## Na2MgC2O6 (space group R-3, no. 148)
hybrid DFT (HSE06) results
volume of the unit cell (hexagonal axes, Z = 3): 347.2 Å³

## NiPt2CoFe4 (space group Cm, no. 8)
DFT (PBEsol) results
volume of the unit cell: 194.6 Å³
number of atoms in the cell: 16

## Al8CoHf2 (space group P4/mmm, no. 123)
DFT (r2SCAN) results
volume of the unit cell: 177.2 Å³
number of formula units Z: 1

## CrCdO4 (space group Pmn21, no. 31)
r2SCAN+rVV10 results
volume of the unit cell: 157.7 Å³
number of formula units Z: 2